Simulation summary

With GGA-PBEsol, we obtain for CaCu5-type YCu5 in P6/mmm a unit cell volume (6 atoms) of 85.64 Å³.
With LAK, we obtain for intermetallic Ru3Co2Al5 in R-3m a volume of the conventional unit cell (hexagonal axes) of 385.4 Å³ and a number of atoms in the cell of 30.
With r2SCAN+U+rVV10, we obtain for HfV2O6 (hafnium vanadium oxide) in C2/m a unit cell volume of 237.6 Å³, a number of atoms in the cell of 18 and a volume per atom of 13.20 Å³.
Calculations on CsPbBr3 (cesium lead tribromide) in I4/mcm with HISS yield a unit cell volume of 810.3 Å³ and a number of atoms in the cell of 20.
Calculations on BeCu2GeSeS3 in Cm with HSE yield a volume of the conventional unit cell of 289.1 Å³ and a number of atoms in the cell of 16.
With LDA, we obtain for InTe (indium(II) telluride) in P63/mmc a volume of the conventional unit cell (8 atoms) of 268.7 Å³.
With HSE, we obtain for LiInO2 in I41/amd a unit cell volume of 174.9 Å³, a number of atoms in the cell of 16 and a volume per atom of 10.93 Å³.
Calculations on BaAu2O4 (barium gold oxide) in Cmmm with r²SCAN yield a conventional cell volume of 245.8 Å³ and a number of formula units Z of 2.
With PET-OMat-S (machine-learned potential), we obtain for Ag2Cl (silver chloride) in P-3m1 a cell volume V of 60.13 Å³, a number of formula units Z of 1 and a volume per atom of 20.04 Å³.
With PET-OMat-S (machine-learned potential), we obtain for ZrHfGeN in R3m a unit cell volume (hexagonal axes, Z = 3) of 189.7 Å³.
With r2SCAN+rVV10, we obtain for intermetallic PtAg3 in R-3m a volume of the unit cell (hexagonal axes) of 194.9 Å³ and a number of atoms in the cell of 12.
With rev-vdW-DF2, we obtain for Mn2CrSe6 (manganese chromium selenide) in C2/m a conventional cell volume (Z = 2) of 359.7 Å³.